* Sr6IrSb2 (P-62m, no. 189): r2SCAN+rVV10 Vzz(Sb) 0.63 ×10²¹ V/m², Sb-site field-gradient asymmetry parameter 0.00, magnitude of CQ(Sb) 8.29 MHz, position of the highest-frequency peak in the antimony NQR spectrum 2.49 MHz
* AgInP2Se6 (P-31c, no. 163), O_Se center, in the growth environment that most promotes this defect: r2SCAN+rVV10 with HSE06 band edges formation energy (charge +1, Fermi level at VBM) 0.66 eV, formation energy (charge 0, Fermi level at VBM) 0.73 eV, formation energy (charge -1, Fermi level at VBM) 2.52 eV, formation energy (charge -2, Fermi level at VBM) 4.29 eV